Q: What does r2SCAN meta-GGA give for BCMoTa in Cmcm?
A: The unit cell volume (Z = 4) is 171.5 Å³.